Computed values

[HSE06] AlB2-type tungsten diboride: cell volume V = 26.03 Å³, number of atoms in the cell = 3